Calculated properties

pyrochlore-type La2Zr2O7, antisite La on the Zr sublattice, in the growth that favours it most by r²SCAN with HSE06 band edges => formation energy in the +2 charge state with the Fermi level at the valence band maximum 0.16 eV, formation energy in the 0 charge state with the Fermi level at the valence band maximum 2.02 eV, formation energy in the -1 charge state with the Fermi level at the valence band maximum 3.04 eV, formation energy in the -2 charge state with the Fermi level at the valence band maximum 7.82 eV
KTlO2 [R-3m] by DFT (PBEsol) => lowest zone-center optical phonon frequency (negative if imaginary) 103.5 cm⁻¹
SmMgGa [P-62m] by r2SCAN meta-GGA => perceptual lightness L* 82, a* -4, color parameter b* 6, C* value in CIELAB color space 7
Ba2ScAlS5 [Cmc2_1] by r²SCAN+rVV10 => DOS effective mass md* of the conduction band 0.70 m0, conduction band effective density of states Nc at room temperature 1.5e+19 cm⁻³, energy difference between the first and second conduction bands 0.42 eV, hole effective mass mh* 2.4 m0, hole density-of-states effective mass 3.5 m0, effective valence band density of states (300 K) 1.6e+20 cm⁻³